Simulation summary

Cr3Si-type Nb₃Pt / DFT-PBEsol / volume of the conventional unit cell: 134.7 Å³ / number of atoms in the cell: 8 / volume per atom: 16.83 Å³
SmAu₂Ge₂ (I4/mmm) / DFT-r2SCAN / volume of the unit cell (Z = 2): 206.7 Å³
diamond cubic tin / GFN1-xTB (tight binding) / conventional cell volume: 275.5 Å³ / number of atoms in the cell: 8 / volume per atom: 34.43 Å³
MgZnSe₂ (R3̄m) / SevenNet-l3i5 (machine-learned potential) / unit cell volume (hexagonal axes): 242.5 Å³ / number of atoms in the cell: 12